DFT results

## C9H8N2O (P-1)
r²SCAN+rVV10 results
energy above hull: 180 meV/atom
cohesive energy: 5.15 eV/atom
density: 1.47 g/cm³

## BaNi4O8 (barium nickel oxide) (R-3m)
r²SCAN+U results
energy above hull: 48 meV/atom
density: 4.68 g/cm³

## FeVO4 (Cmcm)
r²SCAN+U results
energy above hull: 4 meV/atom
density: 3.96 g/cm³
observed: FeVO4 (P-1): density 3.6 g/cm³

## C9H14O3 (P-1)
r²SCAN+rVV10 results
energy above hull: 151 meV/atom
cohesive energy: 4.57 eV/atom
density: 1.35 g/cm³

## Fr2KPuBr6 (francium potassium plutonium bromide) (Fm-3m)
r²SCAN+U results
energy above hull: 0.0 meV/atom
density: 4.69 g/cm³

## smithite (AgAsS2) (C2/c)
DFT (r2SCAN) results
energy above hull: 11 meV/atom
cohesive energy: 3.08 eV/atom
density: 4.78 g/cm³
observed: density 4.88 g/cm³ (smithite)

## Rb5KF7 (Cmcm)
DFT (r2SCAN) results
energy above hull: 44 meV/atom
cohesive energy: 3.47 eV/atom
density: 3.47 g/cm³

## Ti-Co-Os-Al compound TiCoOsAl (F-43m)
DFT (r2SCAN) results
energy above hull: 19 meV/atom
cohesive energy: 5.93 eV/atom
density: 10.24 g/cm³
formation energy with spin-orbit coupling: -0.642 eV/atom

## K3CuMg2F9 (C2/m)
DFT (r2SCAN) results
energy above hull: 17 meV/atom
cohesive energy: 4.35 eV/atom
density: 3.47 g/cm³

## SrCa2BN3 (P4/mmm)
DFT (r2SCAN) results
energy above hull: 44 meV/atom
cohesive energy: 4.96 eV/atom
density: 3.31 g/cm³

## HfZrFe2Ir2Al2 (P-4m2)
DFT (r2SCAN) results
energy above hull: 87 meV/atom
cohesive energy: 6.03 eV/atom
density: 11.62 g/cm³
formation energy with spin-orbit coupling: -0.677 eV/atom

## Li2ZrTeO6 (R3)
DFT (r2SCAN) results
energy above hull: 0.0 meV/atom
cohesive energy: 5.12 eV/atom
density: 5.10 g/cm³
formation energy with spin-orbit coupling: -2.294 eV/atom

## SrMn2CrF8 (strontium manganese chromium fluoride) (Cmmm)
r²SCAN+U results
energy above hull: 78 meV/atom
density: 3.78 g/cm³

## Rb6AgF12 (rubidium silver fluoride) (R-3)
DFT (r2SCAN) results
energy above hull: 65 meV/atom
cohesive energy: 3.08 eV/atom
density: 3.43 g/cm³

## Cs3AcTa2O8 (cesium actinium tantalum oxide) (P-3m1)
DFT (r2SCAN) results
energy above hull: 25 meV/atom
cohesive energy: 6.04 eV/atom
density: 5.91 g/cm³
formation energy with spin-orbit coupling: -2.876 eV/atom

## Sr4AgF10 (strontium silver fluoride) (R-3m)
DFT (r2SCAN) results
energy above hull: 47 meV/atom
cohesive energy: 4.87 eV/atom
density: 4.61 g/cm³